DFT results

* Sr0.65Ca0.35WO4 (space group I41/a), random alloy: hybrid DFT (HSE06) theoretical band gap 5.9 eV
* Ca₃La₄O₉ (space group R32, rhombohedral): r²SCAN0 theoretical band gap 5.8 eV
* K₂Ba₂AsP (space group P4̄m2, tetragonal): DFT (PBEsol) theoretical band gap 1.0 eV
* MgIn₃GeP₅ (space group C222₁, orthorhombic): hybrid DFT (HSE06) theoretical band gap 1.8 eV
* SrGaScS₄ (space group P4/nbm, tetragonal), in the unit cell of SrGaAlS₄: hybrid DFT (HSE06) theoretical band gap 4.0 eV
* Zn₂STe (space group P3m1, trigonal), -2.4% (112̄0) biaxial strain: DFT (r2SCAN) theoretical band gap 0.7 eV; vs measured: unstrained ZnS0.5Te0.5 (alloy): band gap 2.36 eV
* NaIn₂GaI₄ (space group P2/m, monoclinic), +1.5% axial strain in the [001] direction: rev-vdW-DF2 theoretical band gap 1.4 eV
* C₃HClO₃ (space group P2₁/c, monoclinic): GW (G0W0@HSE06) theoretical band gap 8.2 eV
* Ni₃P₂Se₈ (space group P3̄m1, trigonal): hybrid DFT (HSE06) theoretical band gap 1.4 eV
* CsTlBr₂ (space group R3̄m, rhombohedral): hybrid DFT (HSE06) theoretical band gap 4.0 eV
* MgCdSe₂ (space group P3m1, trigonal): hybrid DFT (HSE06) theoretical band gap 2.4 eV
* Bi₂SnTe₄ (space group R3̄m, rhombohedral): hybrid DFT (HSE06) (remark: without spin-orbit coupling) theoretical band gap 0.7 eV